Calculated properties

Mn2B3 (manganese boride) (No. 63), spin-paired calculation | DFT-HSE06 (remark: doubtful: it includes the strain energy of another functional's geometry) | total energy relative to the ferromagnetically initialized calculation: 1204 meV per Mn atom